According to r²SCAN, HfGe on a 3C-SiC(110) substrate has an interface energy of 2.19 J/m².

At the r²SCAN level, CoSi on a Cd2SeTe(001) substrate shows an interface energy of 1.90 J/m².

At the r²SCAN level, PtSi on a Si(001) substrate, with In segregated at the interface shows an interface energy of 0.858 J/m².

At the r²SCAN level, Ir2Si on Cd2SeTe(110) shows an interface energy of 1.20 J/m².